According to r2SCAN+rVV10 with HSE06 band edges, Pnnm OsSb2(110) on I-42d CuBSe2(101) has a barrier height for holes going from OsSb₂ to CuBSe₂ of -0.27 eV and a barrier height for electrons going from CuBSe₂ to OsSb₂ of -1.73 eV. At the r2SCAN+rVV10 with HSE06 band edges level, NiTiO₃ (0001) deposited on InF₃ (0001) shows a barrier height for holes going from NiTiO₃ to InF₃ of 3.37 eV and a barrier height for electrons going from InF₃ to NiTiO₃ of 1.10 eV. According to r2SCAN+rVV10 with HSE06 band edges, P4/nmm LaSF(001) on P-3m1 CaI2(0001) has a barrier height for holes going from LaSF to CaI₂ of 0.126 eV and a barrier height for electrons going from CaI₂ to LaSF of -1.80 eV. At the r2SCAN+rVV10 with HSE06 band edges level, Ba₃P₁₄ (010) deposited on MnF₂ (100) shows a barrier height for holes going from Ba₃P₁₄ to MnF₂ of 0.84 eV and a barrier height for electrons going from MnF₂ to Ba₃P₁₄ of -1.54 eV.